DFT results

Y4Pt3Ga (Pmm2) by HISS+SOC => cell volume (8 atoms) 179.8 Å³
Ba4Pb2Bi5 (P2/m) by HISS => unit-cell volume 425.6 Å³, number of formula units Z 1
Pb2CGe (R3m) by r²SCAN => cell volume (hexagonal axes, Z = 3) 302.2 Å³
clinopyroxene MgGeO3 (C2/c) by rigid-ion Morse (force field) => cell volume (40 atoms) 464.2 Å³, volume per atom 11.61 Å³